Q: What does r²SCAN give for SnMn2Tl2S6 (space group C2/m, monoclinic)?
A: The energy above the ground-state hull is 27 meV per atom, the cohesive energy (E_coh) is 3.54 eV/atom, the total DOS at the Fermi energy is 0.35 per eV per atom, the bare Sommerfeld coefficient is 8.9 mJ/(mol K²), the density ρ is 5.35 g/cc and the heat of formation with spin-orbit effects included is -0.642 eV/atom.

Q: What does r²SCAN give for Cu3CoY4 (space group P4/mmm, tetragonal)?
A: The energy above the ground-state hull is 21 meV per atom, the cohesive energy (E_coh) is 4.30 eV/atom, the total DOS at the Fermi energy is 0.66 per eV per atom, the bare Sommerfeld coefficient is 12.48 mJ/(mol K²) and the density ρ is 6.13 g/cc.